Computed values

Q: What does HSE06+SOC give for mobile holes (h⁺) in C10H12O14Y2 [P-1] (remark: The holes are so heavy that they may hop rather than move in bands, which the calculation assumes)?
A: The thermopower at 900 K for a doping level of 1e+18 cm⁻³ is 751 μV K⁻¹, the thermopower at 900 K for a doping level of 1e+19 cm⁻³ is 553 μV K⁻¹, the thermopower at 900 K for a doping level of 1e+20 cm⁻³ is 354 μV K⁻¹ and the thermopower at 900 K for a doping level of 1e+21 cm⁻³ is 152 μV K⁻¹.

Q: What does HSE06 give for mobile holes (h⁺) in CsNdS2 [R-3m]?
A: The thermopower at 900 K for a doping level of 1e+18 cm⁻³ is 782 μV K⁻¹, the thermopower at 900 K for a doping level of 1e+19 cm⁻³ is 584 μV K⁻¹, the thermopower at 900 K for a doping level of 1e+20 cm⁻³ is 388 μV K⁻¹ and the thermopower at 900 K for a doping level of 1e+21 cm⁻³ is 207 μV K⁻¹.

Q: What does r2SCAN+SOC give for mobile holes (h⁺) in Ba5Si8O21 [C2/c] (remark: The holes are so heavy that they may hop rather than move in bands, which the calculation assumes)?
A: The thermopower at 900 K for a doping level of 1e+18 cm⁻³ is 821 μV K⁻¹, the thermopower at 900 K for a doping level of 1e+19 cm⁻³ is 622 μV K⁻¹, the thermopower at 900 K for a doping level of 1e+20 cm⁻³ is 424 μV K⁻¹ and the thermopower at 900 K for a doping level of 1e+21 cm⁻³ is 230 μV K⁻¹.

Q: What does r2SCAN+SOC give for holes in rock-salt YN [Fm-3m] (remark: The undoped crystal's own electrons and holes change the coefficient by 10 μV/K or more up to 10¹⁸ per cm³ at 600 K and up to 10¹⁹ at 900 K, and the second set's often at heavier doping and lower temperature too. Those values, of which some even have their sign reversed, hang on the gap, and on giving electrons and holes the same relaxation time. r2SCAN usually makes a gap too narrow. HSE06 gives these bands a gap of 1.07 eV)?
A: The thermopower at 900 K for a doping level of 1e+18 cm⁻³ is -99 μV K⁻¹, the thermopower at 900 K for a doping level of 1e+19 cm⁻³ is 319 μV K⁻¹, the thermopower at 900 K for a doping level of 1e+20 cm⁻³ is 301 μV K⁻¹ and the thermopower at 900 K for a doping level of 1e+21 cm⁻³ is 150 μV K⁻¹.

Task: estimate the r2SCAN+SOC result for mobile holes (h⁺) in CaNb2O6 [Pbam].
Answer: thermopower at 900 K for a doping level of 1e+18 cm⁻³ 793 μV K⁻¹, thermopower at 900 K for a doping level of 1e+19 cm⁻³ 595 μV K⁻¹, thermopower at 900 K for a doping level of 1e+20 cm⁻³ 397 μV K⁻¹ and thermopower at 900 K for a doping level of 1e+21 cm⁻³ 205 μV K⁻¹

Task: estimate the HSE06+SOC result for mobile holes (h⁺) in Na3Sn2ClF6 [R-3c].
Answer: thermopower at 900 K for a doping level of 1e+18 cm⁻³ 771 μV K⁻¹, thermopower at 900 K for a doping level of 1e+19 cm⁻³ 572 μV K⁻¹, thermopower at 900 K for a doping level of 1e+20 cm⁻³ 374 μV K⁻¹ and thermopower at 900 K for a doping level of 1e+21 cm⁻³ 174 μV K⁻¹

Task: estimate the r2SCAN+SOC result for mobile holes (h⁺) in ordered Mg0.5Hg0.5Se [R3m] (remark: The undoped crystal's own electrons and holes change the coefficient by 10 μV/K or more up to 10¹⁸ per cm³ at 600 K and up to 10¹⁹ at 900 K, and the second set's often at heavier doping and lower temperature too. Those values, of which some even have their sign reversed, hang on the gap, and on giving electrons and holes the same relaxation time. r2SCAN usually makes a gap too narrow. HSE06 gives these bands a gap of 1.00 eV).
Answer: thermopower at 900 K for a doping level of 1e+18 cm⁻³ -56 μV K⁻¹, thermopower at 900 K for a doping level of 1e+19 cm⁻³ 447 μV K⁻¹, thermopower at 900 K for a doping level of 1e+20 cm⁻³ 288 μV K⁻¹ and thermopower at 900 K for a doping level of 1e+21 cm⁻³ 126 μV K⁻¹

Task: estimate the r2SCAN+SOC result for mobile holes (h⁺) in LiTaO2 [P63/mmc].
Answer: thermopower at 900 K for a doping level of 1e+18 cm⁻³ 614 μV K⁻¹, thermopower at 900 K for a doping level of 1e+19 cm⁻³ 417 μV K⁻¹, thermopower at 900 K for a doping level of 1e+20 cm⁻³ 229 μV K⁻¹ and thermopower at 900 K for a doping level of 1e+21 cm⁻³ 109 μV K⁻¹

Task: estimate the r2SCAN+SOC result for electrons in Y2MgF8 [C2/m].
Answer: thermopower at 900 K for a doping level of 1e+18 cm⁻³ -768 μV K⁻¹, thermopower at 900 K for a doping level of 1e+19 cm⁻³ -570 μV K⁻¹, thermopower at 900 K for a doping level of 1e+20 cm⁻³ -375 μV K⁻¹ and thermopower at 900 K for a doping level of 1e+21 cm⁻³ -203 μV K⁻¹

Task: estimate the r2SCAN+SOC result for electrons in the conduction band of Bi2O2(SO4) [C2/c].
Answer: thermopower at 900 K for a doping level of 1e+18 cm⁻³ -710 μV K⁻¹, thermopower at 900 K for a doping level of 1e+19 cm⁻³ -512 μV K⁻¹, thermopower at 900 K for a doping level of 1e+20 cm⁻³ -318 μV K⁻¹ and thermopower at 900 K for a doping level of 1e+21 cm⁻³ -152 μV K⁻¹

Task: estimate the r2SCAN+SOC result for mobile holes (h⁺) in TlI-type SnS (remark: The undoped crystal's own electrons and holes change the coefficient by 10 μV/K or more up to 10¹⁸ per cm³ at 600 K and up to 10¹⁹ at 900 K, and the second set's often at heavier doping and lower temperature too. Those values hang on the gap, and on giving electrons and holes the same relaxation time. r2SCAN usually makes a gap too narrow. HSE06 gives these bands a gap of 0.55 eV).
Answer: thermopower at 900 K for a doping level of 1e+18 cm⁻³ 97 μV K⁻¹, thermopower at 900 K for a doping level of 1e+19 cm⁻³ 254 μV K⁻¹, thermopower at 900 K for a doping level of 1e+20 cm⁻³ 170 μV K⁻¹ and thermopower at 900 K for a doping level of 1e+21 cm⁻³ 67 μV K⁻¹

Task: estimate the r2SCAN+SOC result for electrons in NaTmS2 [R-3m].
Answer: thermopower at 900 K for a doping level of 1e+18 cm⁻³ -681 μV K⁻¹, thermopower at 900 K for a doping level of 1e+19 cm⁻³ -483 μV K⁻¹, thermopower at 900 K for a doping level of 1e+20 cm⁻³ -288 μV K⁻¹ and thermopower at 900 K for a doping level of 1e+21 cm⁻³ -120 μV K⁻¹

Task: estimate the r2SCAN+SOC result for electrons in the conduction band of HfB2O5 [P21/c].
Answer: thermopower at 900 K for a doping level of 1e+18 cm⁻³ -782 μV K⁻¹, thermopower at 900 K for a doping level of 1e+19 cm⁻³ -584 μV K⁻¹, thermopower at 900 K for a doping level of 1e+20 cm⁻³ -387 μV K⁻¹ and thermopower at 900 K for a doping level of 1e+21 cm⁻³ -197 μV K⁻¹

Task: estimate the r2SCAN+SOC result for mobile holes (h⁺) in WO3 [P4/nmm] (remark: The undoped crystal's own electrons and holes change the coefficient by 10 μV/K or more up to 10¹⁸ per cm³ at 600 K and up to 10¹⁹ at 900 K, and the second set's often at heavier doping and lower temperature too. Those values, of which some even have their sign reversed, hang on the gap, and on giving electrons and holes the same relaxation time. r2SCAN usually makes a gap too narrow. HSE06 gives these bands a gap of 1.70 eV).
Answer: thermopower at 900 K for a doping level of 1e+18 cm⁻³ -196 μV K⁻¹, thermopower at 900 K for a doping level of 1e+19 cm⁻³ 490 μV K⁻¹, thermopower at 900 K for a doping level of 1e+20 cm⁻³ 362 μV K⁻¹ and thermopower at 900 K for a doping level of 1e+21 cm⁻³ 169 μV K⁻¹

Task: estimate the r2SCAN+SOC result for mobile holes (h⁺) in PbZrF6 [Cmme].
Answer: thermopower at 900 K for a doping level of 1e+18 cm⁻³ 739 μV K⁻¹, thermopower at 900 K for a doping level of 1e+19 cm⁻³ 540 μV K⁻¹, thermopower at 900 K for a doping level of 1e+20 cm⁻³ 344 μV K⁻¹ and thermopower at 900 K for a doping level of 1e+21 cm⁻³ 158 μV K⁻¹

Task: estimate the HSE06+SOC result for mobile holes (h⁺) in ordered AgTe0.5Se0.5 [Cm].
Answer: thermopower at 900 K for a doping level of 1e+18 cm⁻³ -26 μV K⁻¹, thermopower at 900 K for a doping level of 1e+19 cm⁻³ -26 μV K⁻¹, thermopower at 900 K for a doping level of 1e+20 cm⁻³ -23 μV K⁻¹ and thermopower at 900 K for a doping level of 1e+21 cm⁻³ 23 μV K⁻¹

Task: estimate the HSE06+SOC result for electrons in the conduction band of La6ZnGe2S14 [P3].
Answer: thermopower at 900 K for a doping level of 1e+18 cm⁻³ -646 μV K⁻¹, thermopower at 900 K for a doping level of 1e+19 cm⁻³ -448 μV K⁻¹ and thermopower at 900 K for a doping level of 1e+20 cm⁻³ -251 μV K⁻¹

Task: estimate the r2SCAN+SOC result for electrons in the conduction band of Nb2PdS5 [C2/m] (remark: The undoped crystal's own electrons and holes change the coefficient by 10 μV/K or more up to 10²⁰ per cm³ at 300 K, up to 10²¹ at 600 K and up to 10²¹ at 900 K, and the second set's often at heavier doping and lower temperature too. Those values, of which some even have their sign reversed, hang on the overlap, and on giving electrons and holes the same relaxation time. r2SCAN can close a real gap. HSE06 gives these bands no gap).
Answer: thermopower at 900 K for a doping level of 1e+18 cm⁻³ -19 μV K⁻¹, thermopower at 900 K for a doping level of 1e+19 cm⁻³ -20 μV K⁻¹, thermopower at 900 K for a doping level of 1e+20 cm⁻³ -22 μV K⁻¹ and thermopower at 900 K for a doping level of 1e+21 cm⁻³ -42 μV K⁻¹

Q: What does r2SCAN+SOC give for electrons in the conduction band of BeGeSb2 [I-42d] (remark: The undoped crystal's own electrons and holes change the coefficient by 10 μV/K or more up to 10¹⁹ per cm³ at 300 K, up to 10¹⁹ at 600 K and up to 10²⁰ at 900 K, and the second set's often at heavier doping and lower temperature too. Those values, of which some even have their sign reversed, hang on the gap, and on giving electrons and holes the same relaxation time. r2SCAN usually makes a gap too narrow. HSE06 gives these bands a gap of 0.36 eV)?
A: The thermopower at 900 K for a doping level of 1e+18 cm⁻³ is 21 μV K⁻¹, the thermopower at 900 K for a doping level of 1e+19 cm⁻³ is -6 μV K⁻¹, the thermopower at 900 K for a doping level of 1e+20 cm⁻³ is -143 μV K⁻¹ and the thermopower at 900 K for a doping level of 1e+21 cm⁻³ is -103 μV K⁻¹.

Q: What does r2SCAN+SOC give for mobile holes (h⁺) in α-CdCrO4?
A: The thermopower at 900 K for a doping level of 1e+18 cm⁻³ is 766 μV K⁻¹, the thermopower at 900 K for a doping level of 1e+19 cm⁻³ is 568 μV K⁻¹, the thermopower at 900 K for a doping level of 1e+20 cm⁻³ is 373 μV K⁻¹ and the thermopower at 900 K for a doping level of 1e+21 cm⁻³ is 200 μV K⁻¹.

Task: estimate the r2SCAN+SOC result for electrons in the conduction band of BaP2 [P21/c] (remark: The undoped crystal's own electrons and holes change the coefficient by 10 μV/K or more up to 10¹⁹ per cm³ at 900 K, and the second set's often at heavier doping and lower temperature too. Those values hang on the gap, and on giving electrons and holes the same relaxation time. r2SCAN usually makes a gap too narrow. HSE06 gives these bands a gap of 1.12 eV).
Answer: thermopower at 900 K for a doping level of 1e+18 cm⁻³ -314 μV K⁻¹, thermopower at 900 K for a doping level of 1e+19 cm⁻³ -382 μV K⁻¹, thermopower at 900 K for a doping level of 1e+20 cm⁻³ -210 μV K⁻¹ and thermopower at 900 K for a doping level of 1e+21 cm⁻³ -95 μV K⁻¹

Task: estimate the HSE06+SOC result for holes in RbYS2 [R-3m].
Answer: thermopower at 900 K for a doping level of 1e+18 cm⁻³ 716 μV K⁻¹, thermopower at 900 K for a doping level of 1e+19 cm⁻³ 518 μV K⁻¹, thermopower at 900 K for a doping level of 1e+20 cm⁻³ 325 μV K⁻¹ and thermopower at 900 K for a doping level of 1e+21 cm⁻³ 158 μV K⁻¹

Q: What does HSE06+SOC give for mobile holes (h⁺) in Y2ZrO5 [Pnma]?
A: The thermopower at 900 K for a doping level of 1e+18 cm⁻³ is 752 μV K⁻¹, the thermopower at 900 K for a doping level of 1e+19 cm⁻³ is 554 μV K⁻¹, the thermopower at 900 K for a doping level of 1e+20 cm⁻³ is 358 μV K⁻¹ and the thermopower at 900 K for a doping level of 1e+21 cm⁻³ is 178 μV K⁻¹.

Q: What does HSE06+SOC give for electrons in BaZnGe [P63/mmc]?
A: The thermopower at 900 K for a doping level of 1e+18 cm⁻³ is -1 μV K⁻¹ and the thermopower at 900 K for a doping level of 1e+21 cm⁻³ is -32 μV K⁻¹.

Q: What does HSE06+SOC give for mobile holes (h⁺) in Cs2LiVO4 [Cmc21] (remark: The holes are so heavy that they may hop rather than move in bands, which the calculation assumes)?
A: The thermopower at 900 K for a doping level of 1e+18 cm⁻³ is 855 μV K⁻¹, the thermopower at 900 K for a doping level of 1e+19 cm⁻³ is 656 μV K⁻¹, the thermopower at 900 K for a doping level of 1e+20 cm⁻³ is 458 μV K⁻¹ and the thermopower at 900 K for a doping level of 1e+21 cm⁻³ is 260 μV K⁻¹.

Q: What does HSE06+SOC give for electrons in Ba3TeS2 [P-3m1]?
A: The thermopower at 900 K for a doping level of 1e+18 cm⁻³ is -638 μV K⁻¹, the thermopower at 900 K for a doping level of 1e+19 cm⁻³ is -440 μV K⁻¹, the thermopower at 900 K for a doping level of 1e+20 cm⁻³ is -247 μV K⁻¹ and the thermopower at 900 K for a doping level of 1e+21 cm⁻³ is -83 μV K⁻¹.

Q: What does r2SCAN+SOC give for mobile holes (h⁺) in Cu2HgSnTeS3 [Cm] (remark: The undoped crystal's own electrons and holes change the coefficient by 10 μV/K or more up to 10¹⁹ per cm³ at 300 K, up to 10²⁰ at 600 K and up to 10²⁰ at 900 K, and the second set's often at heavier doping and lower temperature too. Those values, of which some even have their sign reversed, hang on the gap, and on giving electrons and holes the same relaxation time. r2SCAN usually makes a gap too narrow. HSE06 gives these bands a gap of 0.51 eV)?
A: The thermopower at 900 K for a doping level of 1e+18 cm⁻³ is -64 μV K⁻¹, the thermopower at 900 K for a doping level of 1e+19 cm⁻³ is -46 μV K⁻¹, the thermopower at 900 K for a doping level of 1e+20 cm⁻³ is 130 μV K⁻¹ and the thermopower at 900 K for a doping level of 1e+21 cm⁻³ is 157 μV K⁻¹.

Q: What does HSE06+SOC give for mobile holes (h⁺) in Ba2CaGa2P4 [C2/m]?
A: The thermopower at 900 K for a doping level of 1e+18 cm⁻³ is 110 μV K⁻¹, the thermopower at 900 K for a doping level of 1e+19 cm⁻³ is 508 μV K⁻¹, the thermopower at 900 K for a doping level of 1e+20 cm⁻³ is 331 μV K⁻¹ and the thermopower at 900 K for a doping level of 1e+21 cm⁻³ is 138 μV K⁻¹.

Task: estimate the HSE06+SOC result for mobile holes (h⁺) in Na2CS3 [C2/c].
Answer: thermopower at 900 K for a doping level of 1e+18 cm⁻³ 746 μV K⁻¹, thermopower at 900 K for a doping level of 1e+19 cm⁻³ 548 μV K⁻¹, thermopower at 900 K for a doping level of 1e+20 cm⁻³ 350 μV K⁻¹ and thermopower at 900 K for a doping level of 1e+21 cm⁻³ 154 μV K⁻¹

Q: What does r2SCAN+SOC give for holes in Sc2(CN2)3 [C2/m]?
A: The thermopower at 900 K for a doping level of 1e+18 cm⁻³ is 725 μV K⁻¹, the thermopower at 900 K for a doping level of 1e+19 cm⁻³ is 527 μV K⁻¹, the thermopower at 900 K for a doping level of 1e+20 cm⁻³ is 330 μV K⁻¹ and the thermopower at 900 K for a doping level of 1e+21 cm⁻³ is 150 μV K⁻¹.

Q: What does r2SCAN+SOC give for electrons in the conduction band of SrCaZnBi2 [Cmc21] (remark: The undoped crystal's own electrons and holes change the coefficient by 10 μV/K or more up to 10¹⁹ per cm³ at 300 K, up to 10²⁰ at 600 K and up to 10²⁰ at 900 K, and the second set's often at heavier doping and lower temperature too. Those values hang on the overlap, and on giving electrons and holes the same relaxation time. r2SCAN can close a real gap. HSE06 gives these bands no gap)?
A: The thermopower at 900 K for a doping level of 1e+18 cm⁻³ is -22 μV K⁻¹, the thermopower at 900 K for a doping level of 1e+19 cm⁻³ is -30 μV K⁻¹, the thermopower at 900 K for a doping level of 1e+20 cm⁻³ is -85 μV K⁻¹ and the thermopower at 900 K for a doping level of 1e+21 cm⁻³ is -57 μV K⁻¹.

Task: estimate the HSE06+SOC result for electrons in the conduction band of LiBa2Si3 [Fddd].
Answer: thermopower at 900 K for a doping level of 1e+19 cm⁻³ -73 μV K⁻¹, thermopower at 900 K for a doping level of 1e+20 cm⁻³ -211 μV K⁻¹ and thermopower at 900 K for a doping level of 1e+21 cm⁻³ -154 μV K⁻¹